Formula, Space group, Method, "Unit cell volume (hexagonal axes, 24 atoms) [Å³]"
ordered Zr0.5Hf0.5C, "R3m, No. 160", CHGNet 0.3.0 (machine-learned potential), 388.2